Mg3TeO6 in R-3, interstitial O; r²SCAN with HSE06 band edges; zero phonon line (hole capture at charge -2) 3.01 eV; relaxation energy (hole capture at charge -2) 1.25 eV; mean phonon energy (hole capture at charge -2) 42 meV; lower bound on the Huang Rhys factor (hole capture at charge -2) 30.0; classical barrier to nonradiative capture (hole capture at charge -2) 0.62 eV; emission peak if radiative (hole capture at charge -2) 1.76 eV
Sr2AgPtO6 in P21/c; r²SCAN; vibrational free energy (50 K) 51 meV/atom; vibrational free energy (100 K) 48 meV/atom; vibrational free energy (200 K) 35 meV/atom; vibrational free energy (298 K) 13 meV/atom; vibrational free energy (600 K) -93 meV/atom; vibrational free energy (1000 K) -290 meV/atom